First-principles data

1. Ag2InGaTe2Se2 in C2, electrons: r2SCAN+SOC (remark: The undoped crystal's own electrons and holes change the coefficient by 10 μV/K or more up to 10¹⁸ per cm³ at 900 K, and the second set's often at heavier doping and lower temperature too. Those values hang on the gap, and on giving electrons and holes the same relaxation time. r2SCAN usually makes a gap too narrow. HSE06 gives these bands a gap of 0.99 eV) highest power factor over relaxation time (with a coefficient of at least 100 microvolt per K, 900 K) 5.4 ×10¹⁰ W/(m K² s)
2. (0001)-oriented α-Fe2O3 surface in R-3c, top layer Fe, then 3 O: r2SCAN+U surface energy 1.40 J/m² [measured: Fe2O3 (R-3c): mean surface energy 1.357 J/m²]
3. orthorhombic C2N2 in Pbca, (001) biaxial strain, ε = -2%: HSE06+D3 calculated smallest direct gap 6.323 eV
4. cubic FeTa3 in Pm-3n: hybrid DFT (HSE06) volume 16.0 Å³ per atom
5. tetragonal Al2NiPt in P4/mmm: DFT (r2SCAN) reflectance at 589 nm 55.44 %, refractive index at 589 nm 2.617, extinction coefficient at 589 nm 3.227, refractive index at 193 nm 1.905, extinction coefficient at 193 nm 1.935
6. orthorhombic As2CsNaPd in Cmcm: r2SCAN+rVV10 field gradient Vzz (Cs) -6.45 ×10²¹ V/m², field gradient's asymmetry (Cs) 0.43, quadrupole coupling size (Cs) 0.535 MHz, highest NQR line (Cs) 0.112 MHz, field gradient Vzz (Na) 0.48 ×10²¹ V/m², field gradient's asymmetry (Na) 0.98
7. cubic BaRhSb in P213: r2SCAN+rVV10 field gradient Vzz (Ba) -1.63 ×10²¹ V/m², field gradient's asymmetry (Ba) 0.00, quadrupole coupling size (Ba) 9.28 MHz, highest NQR line (Ba) 4.64 MHz, field gradient Vzz (Rh) 4.32 ×10²¹ V/m², field gradient's asymmetry (Rh) 0.00
8. orthorhombic Pd2RuSe2 in Ibam: DFT (r2SCAN) absorption of a small sphere in water (400 to 700 nm) 14 μm²/μm³, absorption of a small sphere in water (700 to 1350 nm) 4.8 μm²/μm³
9. tetragonal Fe2MgSc3 in P4/mmm: DFT (r2SCAN) shear modulus 41.2 GPa, Young's modulus 102 GPa, Poisson ratio 0.24, density 3.89 g/cm³, hydrostatic bulk modulus 64.4 GPa, universal anisotropy index 0.18
10. VRh3(110) deposited on SiGe(110): r2SCAN+rVV10 shortest distance across 2.31 Å, interface dipole -1.00 eV
11. Yb6RuO12 in R-3: DFT (r2SCAN) sizes of spin moments (with spin-orbit coupling, Yb) 0.91 μB, sizes of spin moments (with spin-orbit coupling, Ru) 1.65 μB, sizes of spin moments (with spin-orbit coupling, O) 0.14 μB, net spin moment (with spin-orbit coupling) 9.44 μB per formula unit
12. orthorhombic O6Pt3Zn in Cmmm: Boltzmann equation in r2SCAN+rVV10 share of the lattice thermal conductivity that is tunnelling between modes at 300 K by the Boltzmann equation in r2SCAN 0.86 %, ratio of the best direction's lattice thermal conductivity to the worst's at 300 K by the Boltzmann equation in r2SCAN 1.72, lattice thermal conductivity in its worst direction at 300 K by the Boltzmann equation in r2SCAN 18.25 W/(m K), mean width of the phonons, as a share of their frequency, at 300 K by the Boltzmann equation in r2SCAN 0.94 %, mean lattice thermal conductivity in r2SCAN with dispersion forces at 300 K 24.7 W/(m K)